First-principles data

According to r²SCAN, Be2SnGeAs4 in I-4 (remark: signs depend on the cell's orientation) has a piezoelectric constant e$_{14}$ of -0.10 C m⁻², a piezoelectric constant e$_{15}$ of -0.01 C m⁻², a piezoelectric constant e$_{31}$ of -0.01 C m⁻² and a piezoelectric constant e$_{36}$ of -0.11 C m⁻².

At the r²SCAN level, MgTiIrAl in F-43m (remark: signs depend on the cell's orientation) shows a piezoelectric constant e$_{14}$ of -0.26 C m⁻².

At the r²SCAN level, triclinic ordered CuIn$_{0.5}$Al$_{0.5}$SeS in #1 (remark: signs depend on the cell's orientation) shows a piezoelectric constant e$_{31}$ of 0.01 C m⁻², a piezoelectric constant e$_{32}$ of 0.00 C m⁻², a piezoelectric constant e$_{33}$ of 0.00 C m⁻², a piezoelectric constant e$_{34}$ of 0.01 C m⁻², a piezoelectric constant e$_{35}$ of 0.01 C m⁻² and a piezoelectric constant e$_{36}$ of -0.17 C m⁻².

At the r2SCAN+rVV10 and r2SCAN level, HgZnTe2 in Cm (remark: signs depend on the cell's orientation) shows a piezoelectric constant e$_{31}$ of 0.01 C m⁻², a piezoelectric constant e$_{32}$ of -0.08 C m⁻², a piezoelectric constant e$_{33}$ of 0.04 C m⁻² and a piezoelectric constant e$_{35}$ of -0.06 C m⁻².

According to r²SCAN, monoclinic ordered CuGaSe$_{1.5}$S$_{0.5}$ in #5 (remark: signs depend on the cell's orientation) has a piezoelectric constant e$_{34}$ of 0.02 C m⁻² and a piezoelectric constant e$_{36}$ of 0.00 C m⁻².

According to r²SCAN, rhombohedral ordered Mg$_{0.5}$Zn$_{0.5}$S in #160 (remark: signs depend on the cell's orientation) has a piezoelectric constant e$_{15}$ of 0.15 C m⁻², a piezoelectric constant e$_{22}$ of 0.15 C m⁻², a piezoelectric constant e$_{31}$ of 0.12 C m⁻² and a piezoelectric constant e$_{33}$ of -0.24 C m⁻².

According to r²SCAN, monoclinic Mg$_{2}$Si$_{5}$N$_{8}$ in #9 (remark: signs depend on the cell's orientation) has a piezoelectric constant e$_{11}$ of 0.02 C m⁻², a piezoelectric constant e$_{12}$ of 0.22 C m⁻², a piezoelectric constant e$_{13}$ of 0.20 C m⁻², a piezoelectric constant e$_{15}$ of 0.03 C m⁻², a piezoelectric constant e$_{24}$ of 0.16 C m⁻² and a piezoelectric constant e$_{26}$ of 0.02 C m⁻².

At the r²SCAN level, cubic RhAsTe in #198 (remark: signs depend on the cell's orientation) shows a piezoelectric constant e$_{14}$ of 0.17 C m⁻².

According to r2SCAN and HSE06, triclinic WMg$_{2}$AgO$_{6}$ in #1 (remark: signs depend on the cell's orientation) has a piezoelectric constant e$_{11}$ of 0.20 C m⁻², a piezoelectric constant e$_{12}$ of 0.36 C m⁻², a piezoelectric constant e$_{13}$ of 0.23 C m⁻², a piezoelectric constant e$_{14}$ of -0.73 C m⁻², a piezoelectric constant e$_{15}$ of -0.11 C m⁻² and a piezoelectric constant e$_{16}$ of 0.09 C m⁻².

According to r2SCAN+rVV10 and r2SCAN, rhombohedral BiSbTe$_{3}$ in #160 (remark: signs depend on the cell's orientation) has a piezoelectric constant e$_{15}$ of 0.30 C m⁻², a piezoelectric constant e$_{22}$ of 0.37 C m⁻², a piezoelectric constant e$_{31}$ of 0.02 C m⁻² and a piezoelectric constant e$_{33}$ of 0.15 C m⁻².

According to r²SCAN, NaLiB4O7 in Fdd2 (remark: signs depend on the cell's orientation) has a piezoelectric constant e$_{15}$ of -0.15 C m⁻², a piezoelectric constant e$_{24}$ of 0.17 C m⁻², a piezoelectric constant e$_{31}$ of -0.13 C m⁻², a piezoelectric constant e$_{32}$ of 0.52 C m⁻² and a piezoelectric constant e$_{33}$ of -0.35 C m⁻².

According to r²SCAN, tetragonal CaLi$_{2}$SiO$_{4}$ in #121 (remark: signs depend on the cell's orientation) has a piezoelectric constant e$_{14}$ of -0.45 C m⁻² and a piezoelectric constant e$_{36}$ of -1.41 C m⁻².